Calculated properties

DFT (PBEsol) predicts that In5GeS4 [I4/m] has a volume of the conventional unit cell of 435.2 Å³ and a number of atoms in the cell of 20.